formula	symmetry	system	theory	average distance between Mo and its 8 nearest neighbours [Å]
CrMo	Cmmm	3 + 3 superlattice	DFT (PBEsol)	2.652